Simulation summary

PET-OMat-S (machine-learned potential) predicts that SnY6GeC2 (Fm-3m) has a unit cell volume (40 atoms) of 914.2 Å³.
GFN1-xTB (tight binding) gives In4NPAs2 (I-4) a unit cell volume (16 atoms) of 387.1 Å³.
DFT-LDA predicts that ZnSb2S (R3m) has a unit cell volume (hexagonal axes) of 309.6 Å³ and a number of formula units Z of 3.
r²SCAN+rVV10 gives Mg4K2Cs3F13 (I4/mmm) a unit cell volume (Z = 2) of 643.7 Å³ and a volume per atom of 14.63 Å³.
r²SCAN+D3(BJ) gives Mg4SiGeO8 (P3m1) a unit cell volume of 147.9 Å³ and a number of formula units Z of 1.
PET-OMat-S (machine-learned potential) gives RhCo (P-3m1) a unit cell volume of 76.20 Å³, a number of formula units Z of 3 and a volume per atom of 12.70 Å³.
PET-OMAD-S (machine-learned potential) gives RbW3 (Fm-3m) a unit cell volume of 283.9 Å³ and a number of formula units Z of 4.
GGA-PBEsol gives ψ-In2Au3 a unit cell volume (Z = 1) of 103.4 Å³.
rVV10 gives SnGeTi2O6 (Pm) a unit cell volume (10 atoms) of 145.1 Å³.
TPSS gives BeLiP (P6_3/mmc) a unit cell volume of 69.59 Å³ and a number of formula units Z of 2.
N12 gives Au5Rh (C2/m) a unit cell volume of 200.7 Å³ and a number of formula units Z of 2.
GGA-PBE gives CuNiCo (Imm2) a unit cell volume of 67.30 Å³ and a number of formula units Z of 2.